DFT results

orthorhombic Rh₄ZnGa₃ in Pmmm was studied in r2SCAN, where its unit cell volume (8 atoms) equals 107.4 Å³.

monoclinic Cs₅F₄Br in C2/m was studied in r2SCAN, where its unit cell volume equals 635.8 Å³, its number of formula units Z equals 2 and its volume per atom equals 31.79 Å³.

rhombohedral Sr₃MgIrO₆ in R3̄c was studied in LDA, where its unit cell volume (hexagonal axes, Z = 6) equals 847.9 Å³.

Within r2SCAN+U, tetragonal Ba₃VO₅ in I4/mcm is found to have a unit cell volume (Z = 4) of 628.2 Å³ and a volume per atom of 17.45 Å³.

Within r2SCAN, B2 TiOs in Pm-3m is found to have a unit cell volume (Z = 1) of 29.24 Å³ and a volume per atom of 14.62 Å³.

orthorhombic Cd₃ZnTe₂Se₂ in Amm2 was studied in PET-OMAD-S+D3(BJ) (machine-learned potential), where its unit cell volume equals 456.2 Å³ and its number of formula units Z equals 2.

Within PET-OMAD-S (machine-learned potential), rhombohedral ordered AlAs₀.₂Sb₀.₈ in R3m is found to have a unit cell volume (hexagonal axes, 30 atoms) of 835.1 Å³.

Within PBEsol, orthorhombic Zr₂CN in Pmmn is found to have a unit cell volume (Z = 2) of 98.38 Å³.

Within PBEsol, cubic Mo (molybdenum) in Fm3̄m is found to have a unit cell volume (4 atoms) of 62.81 Å³ and a volume per atom of 15.70 Å³.

Within MACE-MPA-0 (machine-learned potential), BaBi2Al2O7 in R32 is found to have a unit cell volume (hexagonal axes) of 674.3 Å³ and a number of formula units Z of 3.

cubic HfPtSi in F4̄3m was studied in PET-MAD-S 1.6+D3(BJ) (machine-learned potential), where its unit cell volume equals 220.5 Å³ and its number of formula units Z equals 4.

orthorhombic ordered Zr₀.₅Hf₀.₅Si in Pmmn was studied in PBE, where its unit cell volume (8 atoms) equals 145.2 Å³.

Within r2SCAN, LuZr2N in P-3m1 is found to have a unit cell volume of 151.7 Å³ and a number of atoms in the cell of 8.

Within r2SCAN+U, Na2Ni2Mo3O12 in C2/c is found to have a unit cell volume of 1077 Å³ and a number of formula units Z of 4.

Within r2SCAN, triclinic Zn₃Mn₂Ta₄O₁₆ in P1 is found to have a unit cell volume of 287.2 Å³, a number of atoms in the cell of 25 and a volume per atom of 11.49 Å³.

Within r2SCAN, tetragonal MgCdSi₂P₄ in I4̄ is found to have a unit cell volume of 335.8 Å³ and a number of formula units Z of 2.